{"compound": "Ta2Ni3Se8", "space_group": "Pbam, no. 55", "method": "DFT-r2SCAN", "volume of the conventional unit cell (Z = 2) [Å³]": 561.6}